Compound & Symmetry & Functional & Result \\
\hline
Rb2BiPuTe4 & P2/m & r2SCAN+rVV10 & n(Rb 4p) per atom summed over filled states 6.0; centroid of the occupied Rb 4p PDOS (E_VBM = 0) -11.51 eV; n(Bi 6s) per atom summed over filled states 2.0; centroid of the occupied Bi 6s PDOS (E_VBM = 0) -10.77 eV; n(Bi 6p) per atom summed over filled states 2.4; n(Pu 6d) per atom summed over filled states 2.1 \\
C9H11CuNO3 & P-1 & r2SCAN+rVV10 & n(N 2p) per atom summed over filled states 3.6; centroid of the occupied N 2p PDOS (E_VBM = 0) -5.55 eV; n(H 1s) per atom summed over filled states 0.7; centroid of the occupied H 1s PDOS (E_VBM = 0) -5.89 eV; n(Cu 3d) per atom summed over filled states 9.3; centroid of the occupied Cu 3d PDOS (E_VBM = 0) -1.97 eV \\
Ce2MgNi2 & P4/mbm, #127 & r2SCAN & n(Ce 5d) per atom summed over filled states 2.9; Ce 5d-band center vs. E_F (occupied states) -2.01 eV; n(Ce 4f) per atom summed over filled states 1.1; Ce 4f-band center vs. E_F (occupied states) -0.70 eV; n(Ni 3d) per atom summed over filled states 8.8; Ni 3d-band center vs. E_F (occupied states) -2.06 eV \\
C6ScTa5 & C2/m, #12 & r2SCAN & n(Sc 3d) per atom summed over filled states 1.9; n(Ta 5d) per atom summed over filled states 3.6; n(C 2p) per atom summed over filled states 3.4; C 2p-band center vs. E_F (occupied states) -4.49 eV \\